DFT results

Formula, Symmetry, Theory, Result
PtIrTeSe3, P2/m, DFT-r2SCAN, unit-cell volume 274.8 Å³; number of formula units Z 2
La3Ga, Pm-3m, DFT-r2SCAN, cell volume V (4 atoms) 120.1 Å³
Cs5GdS4, P42/nmc, DFT-PBE, cell volume V 1085 Å³; number of formula units Z 2; volume per atom 54.27 Å³
Co3IrSi4, R3, PET-OMat-S (machine-learned potential), unit cell volume (hexagonal axes) 279.1 Å³; number of atoms in the cell 24
Ca2AlTaO6, Fm-3m, MACE-MPA-0 (machine-learned potential), unit cell volume 464.6 Å³; number of formula units Z 4; volume per atom 11.61 Å³
TlYTe2, R-3m, DFT-HSE06, cell volume (hexagonal axes) 419.2 Å³; number of formula units Z 3
Y2Te2S, R-3m, rev-vdW-DF2, "cell volume (hexagonal axes, 15 atoms) 446.7 Å³"
RhPtCu4, P4/mmm, DFT-r2SCAN, unit cell volume 75.58 Å³; number of atoms in the cell 6
Ba2Ag4InPb3, P-4m2, PET-OMAD-S (machine-learned potential), unit cell volume (Z = 1) 272.3 Å³
ZrNiCuAl, F-43m, mBEEF, volume of the unit cell 229.2 Å³; number of atoms in the cell 16
CaPb2MgTe2O12, I4_1md, r2SCAN+rVV10, cell volume 905.0 Å³; number of formula units Z 4
HoCuZn2O4, P-3m1, DFT-r2SCAN, volume of the conventional unit cell 106.2 Å³; number of atoms in the cell 8